Computed values

CoAl$_{2}$O$_{4}$(100) on top of cubic GeTe(100) by r2SCAN+rVV10 → ideal work of separation (W$_{sep}$) 1.28 J/m², shortest interfacial contact distance 1.90 Å, interface dipole barrier 0.73 eV
ZrTe(10$\bar{1}$1) on top of rhombohedral GeTe(11$\bar{2}$0) by r2SCAN+rVV10 (remark: this method failed a lab check: work of separation) → ideal work of separation (W$_{sep}$) 1.76 J/m²
InBr(110) on top of rhombohedral Al$_{2}$O$_{3}$(01$\bar{1}$2) by r2SCAN+rVV10 → ideal work of separation (W$_{sep}$) 0.621 J/m², shortest interfacial contact distance 2.39 Å, interface dipole barrier 0.665 eV
cubic CdS(110) on top of Cu$_{2}$HgSiTe$_{4}$(001) by r2SCAN+rVV10 → ideal work of separation (W$_{sep}$) 0.477 J/m², shortest interfacial contact distance 2.22 Å, interface dipole barrier 0.318 eV
monoclinic Al$_{2}$O$_{3}$(100) on top of RuP$_{2}$(101) by r2SCAN+rVV10 → ideal work of separation (W$_{sep}$) 0.635 J/m², shortest interfacial contact distance 2.57 Å, interface dipole barrier -0.676 eV
PtSe$_{2}$(0001) on top of Bi$_{2}$Te$_{3}$(0001) by r2SCAN+rVV10 (remark: this method failed a lab check: work of separation) → ideal work of separation (W$_{sep}$) 0.266 J/m²
MoP(0001) on top of CaNb$_{2}$O$_{6}$(100) by r2SCAN+rVV10 (remark: this method failed a lab check: work of separation) → ideal work of separation (W$_{sep}$) 1.30 J/m²
BaTiF$_{6}$(01$\bar{1}$2) on top of CaMgC$_{2}$O$_{6}$(10$\bar{1}$4) by r2SCAN+rVV10 → ideal work of separation (W$_{sep}$) 0.694 J/m², shortest interfacial contact distance 2.13 Å, interface dipole barrier -0.392 eV
AuSn$_{4}$(110) on top of hexagonal CdSe(10$\bar{1}$0) by r2SCAN+rVV10 (remark: this method failed a lab check: work of separation) → ideal work of separation (W$_{sep}$) 0.58 J/m²
MgF$_{2}$(100) on top of Gd$_{2}$O$_{3}$(110) by r2SCAN+rVV10 → ideal work of separation (W$_{sep}$) 1.12 J/m², shortest interfacial contact distance 1.91 Å, interface dipole barrier 1.98 eV
RbPrSe$_{2}$(10$\bar{1}$4) on top of BP(110) by r2SCAN+rVV10 → ideal work of separation (W$_{sep}$) 0.73 J/m², shortest interfacial contact distance 2.18 Å, interface dipole barrier -1.94 eV
R-3m LiPb(11-20) on Fm-3m NaCl(100), fit 2 by r2SCAN+rVV10 (remark: this method failed a lab check: work of separation) → ideal work of separation (W$_{sep}$) 0.242 J/m²
HfN(100) on top of PbS(100) by r2SCAN+rVV10 (remark: this method failed a lab check: work of separation) → ideal work of separation (W$_{sep}$) 1.53 J/m²
TiSi$_{2}$(001) (Cmcm) on top of CdSiAs$_{2}$(110) by r2SCAN+rVV10 (remark: this method failed a lab check: work of separation) → ideal work of separation (W$_{sep}$) 1.37 J/m²
Fd-3m ZnGa2O4(111) on Cm InGa3N4(010) [wurtzite (11-20)] by r2SCAN+rVV10 → ideal work of separation (W$_{sep}$) 2.03 J/m², shortest interfacial contact distance 1.83 Å, interface dipole barrier -0.959 eV
hexagonal NbN(10$\bar{1}$0) on top of LaVO$_{4}$(011) by r2SCAN+rVV10 (remark: this method failed a lab check: work of separation) → ideal work of separation (W$_{sep}$) 0.588 J/m²
HfSiO$_{4}$(100) on top of Bi$_{2}$O$_{2}$Se(101) by r2SCAN+rVV10 → ideal work of separation (W$_{sep}$) 0.337 J/m², shortest interfacial contact distance 2.73 Å, interface dipole barrier 0.0363 eV
LaOF(001) on top of DyNiSb(100) by r2SCAN+rVV10 → ideal work of separation (W$_{sep}$) 1.24 J/m², shortest interfacial contact distance 2.22 Å, interface dipole barrier -1.15 eV
cubic LaAlO$_{3}$(110) on top of Cs$_{2}$ZrCl$_{6}$(110) by r2SCAN+rVV10 → ideal work of separation (W$_{sep}$) 0.44 J/m², shortest interfacial contact distance 2.76 Å, interface dipole barrier 0.71 eV
F-43m ZnTe(111)B on R-3m Bi2Te3(0001) by r2SCAN+rVV10 → ideal work of separation (W$_{sep}$) 0.341 J/m², shortest interfacial contact distance 2.72 Å, interface dipole barrier 1.42 eV
NbO$_{2}$(100) on top of RbHoO$_{2}$(0001) by r2SCAN+rVV10 → ideal work of separation (W$_{sep}$) 0.38 J/m², shortest interfacial contact distance 2.99 Å, interface dipole barrier 2.34 eV
Pm-3m Ti3InN(110) on I-42d ZnSnP2(110) by r2SCAN+rVV10 (remark: this method failed a lab check: work of separation) → ideal work of separation (W$_{sep}$) 3.32 J/m²
WB(001) on top of Au(110), fit 3 by r2SCAN+rVV10 → ideal work of separation (W$_{sep}$) 2.61 J/m², shortest interfacial contact distance 2.12 Å, interfacial contact potential -0.391 eV
Pb(111) on TiSi2(001) (C54 structure) by r2SCAN+rVV10 → separation work 1.31 J/m², work of adhesion W$_{ad}$ (at most 2γ_metal) 0.93 J/m², contact angle θ 0 deg, film–substrate separation 2.66 Å